[r²SCAN] ordered Sn0.5Ge0.5S2 (I-4, No. 82): formation energy = -0.43 eV/atom
[r2SCAN+rVV10] Re4W2Ti (I4mm, No. 107) (remark: doubtful: it includes the strain energy of another functional's geometry): formation energy = -0.05 eV/atom
[r²SCAN] Mg23Sc8Sr (P4/mmm, No. 123): formation energy = -0.01 eV/atom
[rev-vdW-DF2] C3S2 (Cmce, No. 64): formation energy = 0.56 eV/atom
[r2SCAN+D3(BJ)] Sn2VTiS8 (P-3m1, No. 164): formation energy = -0.92 eV/atom
[rev-vdW-DF2] TlGa3Al2N6 (P3m1) (remark: doubtful: it includes the strain energy of another functional's geometry): formation energy = -0.61 eV/atom
[r²SCAN] Ti6InBi (Pm-3): formation energy = -0.19 eV/atom
[LDA] KBrCl2 (R-3m): formation energy = -1.25 eV/atom